Simulation summary

| Formula | Space group | Case | Functional | Result |
|---|---|---|---|---|
| Y5Ru4Pt | No. 123 | - | r2SCAN | interband ε_2 at 0.5 eV 50; interband ε_2 at 0.75 eV 25; interband ε_2 at 1 eV 19; interband ε_2 at 1.25 eV 20; interband ε_2 at 1.5 eV 17; interband ε_2 at 2 eV 12 |
| TiPtSi | No. 62 | - | r2SCAN | rms vibrational amplitude of Si in the a direction at 298 K 0.066 Å; rms vibrational amplitude of Si in the b direction at 298 K 0.063 Å; square root of the c-axis mean-square displacement (MSD) of Si at 298 K 0.063 Å |
| Co5Cu3 | R-3m | +0.75% biaxial strain in the (0001) plane | r2SCAN | calculated E_gap 0.00 eV |
| Zn2SnSiAs4 | No. 82 | at 600 kelvin | r2SCAN | lattice thermal conductivity along the a axis within a single 100 nm grain 3.8 W/(m·K); lattice thermal conductivity κ_L of an individual 100 nm crystallite along the b axis 3.8 W/(m·K); single-grain lattice thermal conductivity κ_l (c axis, 100 nm grain) 3.3 W/(m·K) |
| Sc2Ni6C | No. 123 | - | r2SCAN | C11 293 GPa; C12 119 GPa; C13 133 GPa; C33 226 GPa; C44 38.7 GPa; C66 46.8 GPa |
| MgSnBi2 | No. 122 | point defect V_Bi[0], Bi-rich growth conditions | r²SCAN+rVV10 | formation energy 1.47 eV |
| Ni6In5Sn | No. 155 | strained +1.5% in shear between [0001] and [1-100] | PET-OMAD-S (machine-learned potential) | lowest ω_opt(Γ) (< 0 if imaginary) 56.20 cm^-1 |
| (100) Zn2BiSb3 surface | No. 14 | - | r2SCAN | valence band maximum below the vacuum level 4.36 eV |